Simulation summary

Mn3Co2Ge5 (space group P2/m); DFT (r2SCAN) (remark: the magnetic order is undecided); net moment 1.63 μB per formula unit
BiCdO2Br (space group No. 63); r²SCAN+D4; net moment 0.00 μB per formula unit